Simulation summary

At the PET-OMat-S (machine-learned potential) level, tetragonal Al₆P₅As (space group P-4m2, No. 115) shows a volume of the unit cell (Z = 1) of 255.6 Å³.
According to DFT (r2SCAN), cubic Yb₄Ru₇Sb₆ (space group Im-3m, No. 229) has a unit cell volume (Z = 2) of 650.8 Å³.
According to DFT (r2SCAN), Y4CuSeS2 (space group P2/m) has a unit cell volume (Z = 1) of 179.1 Å³ and a volume per atom of 22.39 Å³.
According to DFT (r2SCAN), cubic AgSc₂Au (space group Fm-3m, No. 225) has a cell volume V (Z = 4) of 312.8 Å³.
According to DFT (r2SCAN), monoclinic BaIn₂ZrF₈ (space group P2/m, No. 10) has a unit-cell volume of 225.5 Å³ and a number of formula units Z of 1.
According to GAM, rhombohedral NaLiPbGeBr₆ (space group R3, No. 146) has a cell volume (hexagonal axes, 30 atoms) of 1044 Å³.
At the DFT (r2SCAN) level, orthorhombic LaMg₃Al₂ (space group Immm, No. 71) shows a cell volume V of 585.4 Å³, a number of formula units Z of 4 and a volume per atom of 24.39 Å³.
At the r²SCAN+SOC level, tetragonal Hf₃MoC₄ (space group I4/mmm, No. 139) shows a conventional cell volume (Z = 2) of 189.4 Å³.
According to DFT (PBEsol), orthorhombic HfZrO₃Se (space group Pmm2, No. 25) has a conventional cell volume (6 atoms) of 93.42 Å³.
At the hybrid DFT (HSE06) level, orthorhombic NaCuTe (space group Pnma, No. 62) shows a unit-cell volume (Z = 4) of 267.1 Å³ and a volume per atom of 22.26 Å³.
At the DFT (r2SCAN) level, rhombohedral BCN (space group R-3m, No. 166) shows a volume of the unit cell (hexagonal axes) of 173.2 Å³ and a number of atoms in the cell of 18.
According to PET-OMAD-S (machine-learned potential), cubic PbNbO₃ (space group Pm-3m, No. 221) has a unit cell volume of 66.16 Å³ and a number of formula units Z of 1.
According to DFT (PBEsol), trigonal CaMg₂Sb₂ (space group P-3m1, No. 164) has a cell volume of 139.3 Å³ and a number of atoms in the cell of 5.
According to DFT (PBEsol), hexagonal cadmium monosulfide (CdS) (space group P6₃mc, No. 186) has a cell volume V of 396.9 Å³, a number of formula units Z of 8 and a volume per atom of 24.81 Å³.
According to MACE-MPA-0 (machine-learned potential), BeMg2Se2Te (space group P3m1) has a unit-cell volume of 154.2 Å³ and a number of formula units Z of 1.
At the r²SCAN+rVV10 level, hexagonal YAu₃S₃ (space group P6₃/mmc, No. 194) shows a cell volume of 323.5 Å³ and a number of atoms in the cell of 14.
At the DFT (PBE) level, monoclinic InAl₂GaP₄ (space group Cm, No. 8) shows a cell volume V of 354.3 Å³ and a number of formula units Z of 2.
At the hybrid DFT (HSE06) level, orthorhombic SnGeO₄ (space group Pmmm, No. 47) shows a volume of the conventional unit cell (12 atoms) of 128.5 Å³ and a volume per atom of 10.71 Å³.
At the DFT (r2SCAN) level, tetragonal Ta₄FeRh (space group P4/mcc, No. 124) shows a cell volume (12 atoms) of 195.6 Å³.
According to revTPSS, trigonal PbCdSeTe (space group P3m1, No. 156) has a conventional cell volume of 146.3 Å³, a number of formula units Z of 1 and a volume per atom of 36.58 Å³.
At the DFT (PBEsol) level, orthorhombic Ag₂POF₅ (space group Imm2, No. 44) (remark: doubtful) shows a cell volume of 289.1 Å³, a number of formula units Z of 2 and a volume per atom of 16.06 Å³.
According to DFT (r2SCAN), tetragonal Cu₂AuZn₂ (space group P4/mbm, No. 127) has a volume of the unit cell (10 atoms) of 136.3 Å³ and a volume per atom of 13.63 Å³.
At the DFT (LDA) level, Li2SiS3 (space group Cmc21) shows a unit cell volume (Z = 4) of 447.3 Å³ and a volume per atom of 18.64 Å³.
According to r²SCAN+rVV10, RbAuI2 (space group I-42m) has a unit cell volume of 636.6 Å³ and a number of formula units Z of 4.
According to r²SCAN+rVV10, monoclinic Rb₆Au₂OCl₂ (space group C2/m, No. 12) has a conventional cell volume (Z = 2) of 825.0 Å³ and a volume per atom of 37.50 Å³.
According to N12, IrAsSe (space group P213) has a cell volume of 207.3 Å³ and a number of atoms in the cell of 12.
At the r²SCAN+rVV10 level, AgGa2S3I (space group Cm) shows a cell volume V (14 atoms) of 338.5 Å³.
According to DFT (PBEsol), rhombohedral PbCdS₂ (space group R-3m, No. 166) has a cell volume V (hexagonal axes, 12 atoms) of 270.5 Å³.
At the DFT (PBEsol) level, hexagonal Cs₂NaAs (space group P6₃/mmc, No. 194) (remark: doubtful: it relaxed to a cell whose proportions differ from the given one's by over 8%) shows a conventional cell volume of 309.4 Å³ and a number of formula units Z of 2.
According to r²SCAN+U, ilmenite-type manganese metastannate has a unit cell volume (hexagonal axes) of 363.0 Å³ and a number of formula units Z of 6.
At the DFT (PBE) level, PtHg2GaPb2 (space group R-3m) shows a cell volume V (hexagonal axes) of 474.5 Å³ and a number of atoms in the cell of 18.
At the DFT (r2SCAN) level, Zr2W3Si4 (space group P21/c) shows a cell volume of 280.8 Å³, a number of atoms in the cell of 18 and a volume per atom of 15.60 Å³.